Calculated properties

| Compound | Symmetry | Method | Remark | Result |
|---|---|---|---|---|
| marcasite lithium superoxide | - | DFT-r2SCAN | - | volume of the unit cell (6 atoms) 53.70 Å³; volume per atom 8.950 Å³ |
| monoclinic Fr2Ag3I2Br3 | C2/m | DFT-PBEsol | - | cell volume V (20 atoms) 701.6 Å³ |
| trigonal Zr3VGa2C2 | P-3m1 | DFT-r2SCAN | - | cell volume V 251.3 Å³; number of atoms in the cell 16; volume per atom 15.71 Å³ |
| cubic CsPbCl3 | Pm-3m | SevenNet-0 (machine-learned potential) | - | cell volume V 189.2 Å³; number of formula units Z 1 |
| tetragonal TaCo3Si5 | I-4m2 | SCAN+rVV10 | - | unit cell volume (18 atoms) 237.4 Å³; volume per atom 13.19 Å³ |
| rhombohedral LaRh2IrAl4 | R-3m | DFT-r2SCAN | - | unit cell volume (hexagonal axes, Z = 3) 420.2 Å³ |
| cubic La2AsBi | Fd-3m | DFT-PBEsol | - | cell volume V (Z = 16) 2027 Å³ |
| LaLuScCu3 | I4/mmm | DFT-HSE06 | - | unit-cell volume (Z = 4) 492.3 Å³ |
| hexagonal Ta2Co3Sn | P63/mmc | DFT-PBEsol | - | cell volume 165.8 Å³; number of formula units Z 2 |
| hexagonal Cd2SSe | P63mc | PET-MAD-S 1.6 (machine-learned potential) | - | unit-cell volume 216.2 Å³; number of atoms in the cell 8; volume per atom 27.02 Å³ |
| triclinic NaCu2PaCl8 | P-1 | r2SCAN+rVV10 | - | unit cell volume (12 atoms) 303.6 Å³; volume per atom 25.30 Å³ |
| WNi2Ga | P4/mmm | DFT (LDA) | - | volume of the conventional unit cell 48.17 Å³; number of atoms in the cell 4; volume per atom 12.04 Å³ |
| Ni2CoRu3Si4 | P2/m | DFT-r2SCAN | - | unit cell volume 129.8 Å³; number of formula units Z 1 |
| Ga2In3BN6 | Amm2 | PET-OMAD-S (machine-learned potential) | - | volume of the unit cell 262.7 Å³; number of formula units Z 2 |
| monoclinic Mg2SnGeO6 | C2/m | MACE-MPA-0 (machine-learned potential) | - | unit cell volume (20 atoms) 207.9 Å³ |
| Ca2Cu3Al | P63/mmc | DFT-HSE06 | - | unit cell volume 227.1 Å³; number of formula units Z 2 |
| monoclinic BaSeF | C2/m | r2SCAN+rVV10 | - | volume of the conventional unit cell (Z = 4) 289.4 Å³ |
| CdCuO2 | P4/mmm | RPBE | - | cell volume 49.15 Å³; number of formula units Z 1 |
| monoclinic Ca2Bi10O17 | Cm | r2SCAN+rVV10 | - | cell volume (Z = 2) 997.0 Å³; volume per atom 17.19 Å³ |
| Hf3TiSe8 | C2/m | DFT (LDA) | - | cell volume V (24 atoms) 543.3 Å³; volume per atom 22.64 Å³ |
| monoclinic LaBrClI | Pm | SevenNet-l3i5 (machine-learned potential) | - | cell volume V 265.7 Å³; number of formula units Z 2 |
| Y2Sc3N5 | C2/m | DFT-PBEsol | - | cell volume 248.4 Å³; number of atoms in the cell 20 |
| CoPtGe2 | P21 | MACE-MPA-0 (machine-learned potential) | doubtful: it relaxed to a cell whose proportions differ from the given one's by over 8% | unit cell volume (8 atoms) 117.2 Å³; volume per atom 14.65 Å³ |
| Na3GdCl6 | R-3 | DFT-PBE | - | volume of the unit cell (hexagonal axes) 840.6 Å³; number of atoms in the cell 30 |
| tetragonal SnGeO2 | P4/nmm | rVV10 | - | unit-cell volume 134.6 Å³; number of formula units Z 2 |
| C15 HfV2 | - | rVV10 | - | conventional cell volume (Z = 8) 396.2 Å³ |
| orthorhombic PtPdGe2 | Pmn21 | MACE-MPA-0 (machine-learned potential) | - | unit cell volume (8 atoms) 133.1 Å³ |
| monoclinic In2Al4Ga2As5N3 | Pm | DFT-PBEsol | - | cell volume (16 atoms) 296.4 Å³; volume per atom 18.52 Å³ |
| Ca2MnO4 | I4/mmm | r2SCAN+U | - | unit cell volume 161.0 Å³; number of atoms in the cell 14 |
| zinc blende gallium arsenide | - | GFN1-xTB (tight binding) | - | volume of the conventional unit cell (8 atoms) 192.7 Å³ |
| CdZnNb2S7 | C2 | MACE-MPA-0+D3(BJ) (machine-learned potential) | - | conventional cell volume (22 atoms) 527.3 Å³ |
| 2H-tin disulfide | P-3m1 | MACE-MPA-0+D3(BJ) (machine-learned potential) | - | unit cell volume 66.59 Å³; number of formula units Z 1 |